| Formula | Symmetry | Functional | Density of states within about 0.2 eV of the Fermi energy [states/eV per atom] | ⟨vF⟩ [10⁵ m/s] |
|---|---|---|---|---|
| LaMgZn2 | Amm2 | optPBE-vdW | 0.593 | 3.546 |